Computed values

| formula | space group | method | remark | result |
|---|---|---|---|---|
| Co4ZnMgS8 | No. 216 | r2SCAN meta-GGA | - | cell volume V 905.0 Å³; number of atoms in the cell 56 |
| GeSiO4 | No. 109 | GGA-PBEsol | - | conventional cell volume 207.1 Å³; number of formula units Z 4; volume per atom 8.629 Å³ |
| C8H5ClAs4 | No. 2 | rVV10 | - | unit cell volume 543.0 Å³; number of atoms in the cell 36 |
| MnBGe | No. 11 | GGA-PBEsol | - | volume of the conventional unit cell 63.06 Å³; number of atoms in the cell 6; volume per atom 10.51 Å³ |
| TiHfCd2O6 | No. 87 | SevenNet-0 (machine-learned potential) | - | cell volume V (20 atoms) 244.4 Å³ |
| Ge2C3Si3 | P3m1 | GFN1-xTB (tight binding) | - | unit cell volume 118.1 Å³; number of formula units Z 1 |
| ZrB12 | Fm-3m | r²SCAN+D4 | - | volume of the unit cell 400.9 Å³; number of formula units Z 4 |
| Ga3PBiSb | No. 156 | PET-OMAD-S (machine-learned potential) | - | unit cell volume 158.8 Å³; number of atoms in the cell 6 |
| VNb2TaN4 | No. 25 | GGA-PBEsol | - | conventional cell volume 81.04 Å³; number of atoms in the cell 8; volume per atom 10.13 Å³ |
| SnGe5 | Imm2 | HSE06 hybrid DFT | - | cell volume V (Z = 2) 297.6 Å³ |
| Sn3Si2 | No. 44 | r2SCAN meta-GGA | - | cell volume (20 atoms) 572.0 Å³ |
| YbIn2O4 | C2/m | r2SCAN meta-GGA | - | unit cell volume 202.4 Å³; number of atoms in the cell 14 |
| Au2MgO6 | No. 162 | r²SCAN+rVV10 | - | conventional cell volume (Z = 1) 107.2 Å³ |
| MoK2OCl5 | No. 107 | HSE06 hybrid DFT | - | cell volume V 484.6 Å³; number of formula units Z 2 |
| SnZnCu2S4 | No. 40 | PET-MAD-S 1.6 (machine-learned potential) | - | unit-cell volume (32 atoms) 639.5 Å³; volume per atom 19.98 Å³ |
| ZrTiGe2Si2 | C2 | PET-OMAD-S (machine-learned potential) | - | volume of the unit cell 190.3 Å³; number of atoms in the cell 12; volume per atom 15.86 Å³ |
| LaPO4 | No. 88 | r2SCAN meta-GGA | - | cell volume (24 atoms) 296.9 Å³ |
| B3AlN2P2 | P3m1 | MACE-MPA-0 (machine-learned potential) | - | unit cell volume 79.25 Å³; number of atoms in the cell 8 |
| Cu2NiSiS4 | I-42m | SevenNet-l3i5 (machine-learned potential) | not the ground state | unit-cell volume (16 atoms) 279.5 Å³; volume per atom 17.47 Å³ |
| AlPt2Er | No. 166 | GGA-PBE | - | cell volume (hexagonal axes) 645.5 Å³; number of atoms in the cell 36 |
| CrMnBa2P4O14 | No. 1 | GGA-PBEsol | - | volume of the conventional unit cell (Z = 1) 291.1 Å³ |
| A15 V3Pt | Pm-3n | HISS | - | unit-cell volume (Z = 2) 107.4 Å³ |
| WPt2Cu | Cmmm | HSE06 hybrid DFT | - | conventional cell volume (8 atoms) 114.9 Å³ |
| HfGe16Si15S48 | No. 1 | r²SCAN+D4 | - | volume of the conventional unit cell (80 atoms) 1894 Å³ |